Simulation summary

r2SCAN gives the Mn 2p XPS peak of Co21Mn2B6 [Fm-3m, No. 225] (reference: ferromagnetic MnP, in space group 62) a Fermi-referenced E_B of 638.31 eV, a binding energy shift ΔE_B of -0.39 eV, an initial-state shift of -1.13 eV and a final-state screening contribution to the chemical shift of 0.74 eV.
HSE06 gives the Si 2p3/2 XPS peak of PtPdSrSi2 [I-4m2, No. 119] a Fermi-referenced E_B of 99.23 eV.
r2SCAN gives the S 2p XPS peak of mohite (SnCu2S3) (reference: 2H-TaS2, in space group 194) a Fermi-referenced E_B of 162.49 eV, a binding energy shift ΔE_B of 1.68 eV, an initial-state shift of 1.40 eV and a final-state screening contribution to the chemical shift of 0.28 eV.
r2SCAN predicts that the Mg 2p XPS peak of Al7Mg6 [R-3m, No. 166] (reference: magnesium, in space group 194) has a Fermi-referenced E_B of 49.64 eV, a binding energy shift ΔE_B of 0.14 eV, an initial-state shift of 0.03 eV and a final-state screening contribution to the chemical shift of 0.11 eV.
HSE06 predicts that the B 1s core level of AlB2-type MgB2 [P6/mmm] has a Fermi-referenced E_B of 186.18 eV.
HSE06 predicts that the O 1s XPS peak of anti-ThCr2Si2-type BiLa2O2 has a Fermi-referenced E_B of 528.89 eV.
r2SCAN gives the B 1s XPS peak of TiB [Pnma, No. 62] (reference: ZrB2, in space group 191) a Fermi-referenced E_B of 186.45 eV, a binding energy shift ΔE_B of -1.45 eV, an initial-state shift of -1.22 eV and a final-state screening contribution to the chemical shift of -0.23 eV.
r2SCAN+U predicts that the Mo 3d5/2 XPS peak of tetragonal MoO2 has a Fermi-referenced E_B of 229.18 eV.
r2SCAN gives the Co 2p XPS peak of AlFeCo2 [P4/mmm, No. 123] (reference: CoTe2, in space group 164) a Fermi-referenced E_B of 778.27 eV, a binding energy shift ΔE_B of 0.21 eV, an initial-state shift of 0.25 eV and a final-state screening contribution to the chemical shift of -0.05 eV.
r2SCAN predicts that the Sc 2p core level of ScAgAl [P-6m2] (reference: scandium, in space group 194) has a Fermi-referenced E_B of 398.73 eV, a binding energy shift ΔE_B of 0.43 eV, an initial-state shift of 0.38 eV and a final-state screening contribution to the chemical shift of 0.06 eV.